Simulation summary

formula  symmetry  functional  effective mass of holes mh along the highest-mass direction [m_e]  m*_DOS,h [m_e]  NV (300 K) [cm⁻³]
bilayer ruthenate Ca3Ru2O7  -  DFT-HSE06  44  3.6  1.7e+20
Cd2SnGeAs4  I-4  HSE06 + SOC  0.41  0.28  3.8e+18
AgCuZnSnTe4  I-4  HSE06 + SOC  0.42  0.36  5.5e+18
double perovskite La2ZnRhO6  -  DFT-HSE06  19  4.3  2.2e+20